Calculated properties

We ran Boltzmann equation in r2SCAN+U, with Mg's mass set to 40.1 on MgMo2O4 in Fd-3m (temperature: 300, mass of: Mg, mass: 40.1) (remark: without scattering by spins) and found that its lattice thermal conductivity along b at 300 K by the Boltzmann equation in r2SCAN+U, with one element's mass changed is 31.41 W/(m K) and its lattice thermal conductivity along c at 300 K by the Boltzmann equation in r2SCAN+U, with one element's mass changed is 31.41 W/(m K).